{"formula": "BaMgSn2Se6", "sg": "C2/m", "xc": "DFT-r2SCAN", "conventional cell volume (40 atoms) [Å³]": 1152, "volume per atom [Å³]": 28.79}
{"formula": "TaTiWMo", "sg": "Pmmn", "xc": "DFT-PBEsol", "cell volume V [Å³]": 127.9, "number of atoms in the cell": 8}
{"formula": "YP", "sg": "Fm-3m", "xc": "DFT-PBEsol", "unit cell volume (8 atoms) [Å³]": 175.9}
{"formula": "Ca2MnVO6", "sg": "P4/mmm", "xc": "DFT-PBE", "unit cell volume [Å³]": 109.0, "number of atoms in the cell": 10}